First-principles data

Within r²SCAN+rVV10 and r²SCAN, Ba2ZnSb2 [Ibam] is found to have a Fröhlich α (electrons) of 1.08, an electron polaron binding energy Ep of 19 meV, an electron-polaron mass m_pol of 0.81 m0, a dimensionless Fröhlich hole–phonon coupling constant of 0.923, a hole polaron binding energy of 16 meV and a polaron effective mass mp* (holes) of 0.54 m0.
NaSb [P21/c] was studied in DFT-PBEsol, where its theoretical lowest direct bandgap equals 0.59 eV. In experiments on it, the band gap is 0.82 eV.
La2Sb (001) [Pnma] (t_film = 15.7 Å) was studied in DFT-HSE06 (remark: doubtful: it includes the strain energy of another functional's geometry), where its E_surf equals 0.83 J m⁻².
K3GeSe3 [C2/m] was studied in r²SCAN+rVV10, where its selenium 4p band centre (filled states only, valence band top at zero) equals -1.36 eV.
Within DFT-HSE06, Hf on Zr's site next to Si on Zr's site in monoclinic ZrO2 [P21/c] is found to have a binding energy of the complex for Fermi level at the host's own trapped hole's level (energy released on pairing) of -0.04 eV, a binding energy of the complex for Fermi level in the middle of the gap (energy released on pairing) of -0.01 eV and a binding energy of the complex for neutral pair from neutral constituents (energy released on pairing) of -0.01 eV.
Within DFT-r2SCAN, Y2Te3 [Fddd] is found to have a G-modulus of 22 GPa and a Young's modulus (Y) of 54 GPa.
Within r²SCAN with HSE06 band edges, Au on AlP(110) (remark: this method failed a lab check: a barrier's change between two contacts on one III–V crystal; this method failed a lab check: a barrier's change between two nitrides or other such compounds on Si or Ge) is found to have a φBn of 1.00 eV and a φBp of 1.26 eV.
Within DFT-r2SCAN, Fe4Zr3Ge4 [Immm] is found to have a volume of 15.7 A^3/atom.
AlZnIr2Y2 [Ibam] was studied in DFT-r2SCAN, where its real part of the dielectric constant at a wavelength of 633 nm equals -6.0 and its imaginary dielectric function ε2(633 nm) equals 21.
Within r²SCAN+rVV10, Eu2PbI6 [R-3m] is found to have an n-type DOS effective mass of 0.64 m0, a conduction-band effective DOS at 300 K of 1.3e+19 cm⁻³, a spacing of the two lowest conduction bands in the spin channel of the CBM of 0.78 eV, an energy separation to the opposite-spin conduction band minimum of 0.00 eV, a hole effective mass of 18 m0 and a density of states effective mass of holes of 12 m0.
Within r²SCAN+U, Cs2KV3F12 [P-1] is found to have a C11 of 45.7 GPa, a C12 of 16.4 GPa, a C13 of 15.0 GPa, a C22 of 64.2 GPa, a C23 of 34.4 GPa and a C33 of 72.6 GPa.
Within DFT-r2SCAN, LaCoAl4 [Pmma] is found to have an electron–phonon mass-enhancement parameter λ of 0.19, a share of the total EPC constant due to the three lowest-frequency phonon branches of 27 %, a superconducting critical temperature Tc of 0.00 K, a Tc^aniso of 0.00 K, a Sommerfeld constant γ including the electron-phonon factor (1 + λ) of 3.0 mJ/(K² mol of formula units) and a D(EF) including both spins of 0.18 per eV per atom.
Within DFT-HSE06, SrNa4Si3O9 [R32] is found to have an ε_inf of 2.45, a refractive index of 1.57, an optical birefringence of 0.008, a below-gap reflectance of 0.049 and an electronic polarizability of 17.1 Å³ per formula unit.
Within EV93, PbLi2S3 [Imm2] is found to have a theoretical bandgap energy of 1.31 eV.
VNb2CN2 [P-3m1] (on the lattice of TaNb2CN2) was studied in DFT-r2SCAN, where its density of states within about 0.2 eV of the Fermi energy equals 0.611 states/eV per atom, its spin polarization near EF equals 51.93 % and its maximum site-projected spin moment equals 1.950 μ_B.
Within DFT-r2SCAN, Tl6Hg2Sb [P-62m] is found to have a mercury 5d density of states at the Fermi energy per eV per mercury atom of 0.009, a thallium 6s density of states at the Fermi energy per eV per thallium atom of 0.040, a thallium 6p density of states at the Fermi energy per eV per thallium atom of 0.28, an antimony 5s density of states at the Fermi energy per eV per antimony atom of 0.015 and an antimony 5p density of states at the Fermi energy per eV per antimony atom of 0.18.
Within r²SCAN with HSE06 band edges, Pt on Mg's site in La2MgPtO6 [P21/c] is found to have an emission linewidth at 300 K for electron capture by the +2 charge state of 0.44 eV.
Within DFT-r2SCAN, La2Cu2Si [Cmmm] is found to have an unscreened Drude plasma energy of 3.36 eV, a minimum Drude plasma frequency over polarization directions of 3.10 eV, an energy of the lowest plasmon mode of 12.79 eV, a solar absorptance αs (opaque) of 42 %, a luminous transmittance T_lum for a 10 nm thin film of 23 % and a width of the hyperbolic frequency range of 0.00 eV.
Within DFT-r2SCAN, NbScO4 [C2/m] is found to have a mean vibrational wavenumber of the Sc sublattice of 293 cm^-1, a mean vibrational wavenumber of the Nb sublattice of 263 cm^-1 and a mean vibrational wavenumber of the O sublattice of 428 cm^-1.
Within MS2, half-Heusler BiNiY is found to have a mass density of 9.00 g/cc.
In(Ag) in Bi3Ag2Au3 [P63/mcm] (substitution level 1/8) was studied in DFT-r2SCAN, where its density of states within about 0.4 eV of the Fermi energy equals 0.361 states/eV per atom.
Ir3TiZr2 [Immm] was studied in DFT-r2SCAN, where its ωp equals 3.79 eV, its rms band velocity at the Fermi level equals 5.53 ×10⁵ m/s, its bulk resistivity × electron mean free path equals 19.5 ×10⁻¹⁶ Ω m², its lowest free-carrier plasma energy equals 2.55 eV, its maximum plasma energy ħω_p equals 4.45 eV and its resistivity–mean free path product along the best axis equals 14.7 ×10⁻¹⁶ Ω m².
Conduction electrons in Sb2S3 [C2/m] was studied in r²SCAN + spin-orbit coupling, where its thermopower at 600 K for a doping level of 1e+18 cm⁻³ equals -582 μV K⁻¹, its thermopower at 600 K for a doping level of 1e+19 cm⁻³ equals -385 μV K⁻¹, its thermopower at 600 K for a doping level of 1e+20 cm⁻³ equals -196 μV K⁻¹ and its thermopower at 600 K for a doping level of 1e+21 cm⁻³ equals -46 μV K⁻¹.
Within DFT-r2SCAN, half-Heusler SnPtZr is found to have a Kurtz–Perry effective second-harmonic generation coefficient dKP of 45.0 pm/V, a largest nonlinear optical coefficient d with fundamental and second harmonic polarised in the same direction of 61.4 pm/V, a refractive index of 3.949 and a Miller's rule coefficient Δ of 0.014 pm/V.
Within r²SCAN+U, Cu7LuO12 [Im-3] is found to have a theoretical lowest direct bandgap of 0.86 eV.
Within a dielectric-dependent hybrid + spin-orbit coupling, the interface of BaSnO3 with BaZrO3, coherently strained to (001)-oriented BaZrO3 is found to have a barrier height for holes going from the first layer to the second layer of -0.091 eV, a theoretical band gap Eg of the first layer of 2.642 eV and a theoretical band gap Eg of the second layer of 5.163 eV.
UCr2Rb2O10 [P-1] was studied in DFT-r2SCAN, where its volume equals 18.0 A^3/atom.
type IV GdKP4O12 was studied in DFT-r2SCAN, where its Gd magnetic moment equals 6.88 μ_B.
Within HSE06+D3, Ag2BaTe2 [Pnma] is found to have a ΔHf of -0.94 eV atom⁻¹.
Within DFT-r2SCAN, W6AlGe [Pm-3] is found to have a G-modulus of 149 GPa, a Young's modulus (Y) of 379 GPa, a Poisson's ratio of 0.27, a mass density of 16.3 g/cc, a bulk modulus B of 276 GPa and a universal anisotropy index A^U of 0.30.
Within DFT-PBEsol, Al4VCr3 [P4/mmm] is found to have a ΔHf of 0.02 eV atom⁻¹.
CrCoTe4 [P2/m] was studied in r²SCAN+rVV10, where its volume equals 24.3 A^3/atom.